Calculated properties

When Cu4Ni2Sn3Sb3 (R32) is calculated with PET-OMat-S (machine-learned potential), the unit cell volume (hexagonal axes, Z = 3) is 671.7 Å³. When Se (C2) is calculated with LDA (remark: doubtful: it relaxed to a cell whose proportions differ from the given one's by over 8%), the unit cell volume (6 atoms) is 138.4 Å³. We ran r²SCAN on Sc4AuGeO (Cmcm) and found that its unit cell volume is 511.3 Å³ and its number of formula units Z is 4. We ran HSE06 on BaSbO3 (R-3) and found that its unit cell volume (hexagonal axes, 30 atoms) is 455.1 Å³ and its volume per atom is 15.17 Å³. We ran r²SCAN on Pb7Sc3 (Cmmm, orthorhombic) and found that its unit cell volume (20 atoms) is 530.3 Å³. When Al2GaBN4 (I-42m, tetragonal) is calculated with PBEsol+D3(BJ), the unit cell volume (16 atoms) is 149.3 Å³. When Cu2TiSe2Te (Imm2) is calculated with PET-MAD-S 1.6 (machine-learned potential), the unit cell volume is 280.2 Å³ and the number of atoms in the cell is 12. When Ra3Pd8 (P-4m2) is calculated with r²SCAN, the unit cell volume is 255.5 Å³ and the number of atoms in the cell is 11. When Ca2AsI (R-3m, rhombohedral) is calculated with LDA, the unit cell volume (hexagonal axes, 12 atoms) is 347.0 Å³ and the volume per atom is 28.92 Å³. When gallium antimonate (P21212, orthorhombic) is calculated with r2SCAN+rVV10, the unit cell volume is 126.2 Å³ and the number of formula units Z is 2. We ran PBEsol on MgSr2S2Br2 (I4/mmm, tetragonal) and found that its unit cell volume (14 atoms) is 368.3 Å³. When ScZn2LiO4 (I-42m, tetragonal) is calculated with rigid-ion Morse (force field), the unit cell volume is 195.5 Å³, the number of atoms in the cell is 16 and the volume per atom is 12.22 Å³. We ran SevenNet-0+D3(BJ) (machine-learned potential) on ScNaS2 (R-3m, rhombohedral) and found that its unit cell volume (hexagonal axes) is 232.3 Å³, its number of atoms in the cell is 12 and its volume per atom is 19.36 Å³. When NbTaLi2O6 (C2/c, monoclinic) is calculated with PBE, the unit cell volume is 501.2 Å³, the number of formula units Z is 4 and the volume per atom is 12.53 Å³. We ran PBEsol on Ti2ScKO6 (I-42m, tetragonal) and found that its unit cell volume is 216.7 Å³ and its number of atoms in the cell is 20. When Bi2YbO4I (P4/mmm, tetragonal) is calculated with r²SCAN, the unit cell volume is 145.9 Å³ and the number of atoms in the cell is 8.